formula  symmetry  theory  highest direction-averaged hole power factor (PF), modeled by a fit to full matrix elements [μW/(cm K²)]  optimal orientation-averaged n-type S²σ from a model fitted to full e-ph matrix elements [μW/(cm K²)]
CaAl2P2  P63/mmc  a model fitted to full electron-phonon transport (PBEsol, on bands fitted to HSE06's)  8.3  23